DFT results

| formula | symmetry | functional | remark | result |
|---|---|---|---|---|
| CuDy₃SiSe₇ | P6₃, #173 | DFT-r2SCAN | - | stiffness matrix element C11 114 GPa; stiffness matrix element C12 38.7 GPa; stiffness matrix element C13 47.8 GPa; stiffness matrix element C33 67.5 GPa; stiffness matrix element C44 33.2 GPa |
| Ba2InGa4Sn3 | P-4m2 | DFT-r2SCAN | - | stiffness matrix element C11 57.6 GPa; stiffness matrix element C12 57.1 GPa; stiffness matrix element C13 25.4 GPa; stiffness matrix element C33 80.9 GPa; stiffness matrix element C44 29.3 GPa; stiffness matrix element C66 20.5 GPa |
| C₂₀H₆F₁₀N₂ | P1̄, #2 | r2SCAN+rVV10 | - | stiffness matrix element C24 4.0 GPa; stiffness matrix element C25 5.2 GPa; stiffness matrix element C26 4.5 GPa; stiffness matrix element C34 2.2 GPa; stiffness matrix element C35 0.1 GPa; stiffness matrix element C36 4.7 GPa |
| SrSnAs₂O₈ | C2/m, #12 | DFT-r2SCAN | - | stiffness matrix element C44 53.2 GPa; stiffness matrix element C55 40.4 GPa; stiffness matrix element C66 32.0 GPa; stiffness matrix element C15 -19.1 GPa; stiffness matrix element C25 -16.6 GPa; stiffness matrix element C35 -14.9 GPa |
| NiWP₈ | P3̄1c, #163 | DFT-r2SCAN | - | stiffness matrix element C11 306 GPa; stiffness matrix element C12 73.1 GPa; stiffness matrix element C13 77.2 GPa; stiffness matrix element C33 310 GPa; stiffness matrix element C44 126 GPa; stiffness matrix element C15 33.9 GPa |
| Ca3GeSi2O9 | P-1 | DFT-r2SCAN | - | stiffness matrix element C11 178 GPa; stiffness matrix element C12 51.7 GPa; stiffness matrix element C13 52.5 GPa; stiffness matrix element C22 186 GPa; stiffness matrix element C23 68.8 GPa; stiffness matrix element C33 161 GPa |
| SrSiN₂ | Cmce, #64 | DFT-r2SCAN | elastically unstable | stiffness matrix element C44 30.8 GPa; stiffness matrix element C55 36.1 GPa; stiffness matrix element C66 -12.0 GPa |
| NiYSiC | P4/nmm, #129 | DFT-r2SCAN | - | stiffness matrix element C11 228 GPa; stiffness matrix element C12 104 GPa; stiffness matrix element C13 97.1 GPa; stiffness matrix element C33 268 GPa; stiffness matrix element C44 59.0 GPa; stiffness matrix element C66 104 GPa |
| MnYbGe | Pnma, #62 | DFT-r2SCAN | - | stiffness matrix element C44 64.4 GPa; stiffness matrix element C55 43.9 GPa; stiffness matrix element C66 57.9 GPa |
| Cd₂Ba₃Sb₄ | C2/m, #12 | r2SCAN+rVV10 | - | stiffness matrix element C44 29.6 GPa; stiffness matrix element C55 25.0 GPa; stiffness matrix element C66 19.5 GPa; stiffness matrix element C15 5.4 GPa; stiffness matrix element C25 0.2 GPa; stiffness matrix element C35 3.2 GPa |
| CoRh2Te6 | C2/m | r2SCAN+rVV10 | - | stiffness matrix element C46 10.1 GPa |
| Sc₆C₂AsSe₃ | C2/m, #12 | DFT-r2SCAN | - | stiffness matrix element C46 -2.6 GPa |
| SrPdPtO6 | P312 | DFT-r2SCAN | - | stiffness matrix element C11 194 GPa; stiffness matrix element C12 109 GPa; stiffness matrix element C13 64.7 GPa; stiffness matrix element C33 104 GPa; stiffness matrix element C44 39.8 GPa; stiffness matrix element C15 -13.0 GPa |
| lead aluminate | Ama2, #40 | DFT-r2SCAN | - | stiffness matrix element C44 26.0 GPa; stiffness matrix element C55 48.2 GPa; stiffness matrix element C66 42.3 GPa |
| Cu2Fe3V(PO4)6 | P1 | r2SCAN+U | - | stiffness matrix element C24 -8.8 GPa; stiffness matrix element C25 -0.9 GPa; stiffness matrix element C26 28.7 GPa; stiffness matrix element C34 -10.8 GPa; stiffness matrix element C35 19.6 GPa; stiffness matrix element C36 10.7 GPa |
| Sr2Cu3P4 | Ibam | DFT-r2SCAN | - | stiffness matrix element C44 48.0 GPa; stiffness matrix element C55 59.2 GPa; stiffness matrix element C66 51.1 GPa |
| Cr₂ScRbO₈ | C2/m, #12 | DFT-r2SCAN | - | stiffness matrix element C11 30.1 GPa; stiffness matrix element C12 20.1 GPa; stiffness matrix element C13 9.9 GPa; stiffness matrix element C22 99.9 GPa; stiffness matrix element C23 23.5 GPa; stiffness matrix element C33 40.4 GPa |
| Al₄Au₃Y₂Si₂ | Cmmm, #65 | DFT-r2SCAN | - | stiffness matrix element C44 62.7 GPa; stiffness matrix element C55 49.8 GPa; stiffness matrix element C66 64.1 GPa |
| IrTi₂Hf | Immm, #71 | DFT-r2SCAN | - | stiffness matrix element C44 78.9 GPa; stiffness matrix element C55 72.9 GPa; stiffness matrix element C66 90.9 GPa |
| In₃Y₉C₂ | P3̄m1, #164 | DFT-r2SCAN | - | stiffness matrix element C11 138 GPa; stiffness matrix element C12 31.6 GPa; stiffness matrix element C13 29.6 GPa; stiffness matrix element C33 140 GPa; stiffness matrix element C44 49.0 GPa; stiffness matrix element C14 -4.1 GPa |
| SmSr₂SbO₆ | P2₁/c, #14 | DFT-r2SCAN | - | stiffness matrix element C46 7.8 GPa |
| C4H6N4O | P21/c | r2SCAN+rVV10 | - | stiffness matrix element C11 35.1 GPa; stiffness matrix element C12 15.2 GPa; stiffness matrix element C13 16.6 GPa; stiffness matrix element C22 24.7 GPa; stiffness matrix element C23 16.9 GPa; stiffness matrix element C33 45.4 GPa |
| AlGa₄Ni₅ | P4/mmm, #123 | DFT-r2SCAN | - | stiffness matrix element C11 206 GPa; stiffness matrix element C12 164 GPa; stiffness matrix element C13 163 GPa; stiffness matrix element C33 209 GPa; stiffness matrix element C44 105 GPa; stiffness matrix element C66 107 GPa |
| Cr₂AgO₆ | P1̄, #2 | r2SCAN+U | - | stiffness matrix element C24 -1.3 GPa; stiffness matrix element C25 -1.9 GPa; stiffness matrix element C26 5.4 GPa; stiffness matrix element C34 0.2 GPa; stiffness matrix element C35 5.6 GPa; stiffness matrix element C36 -0.2 GPa |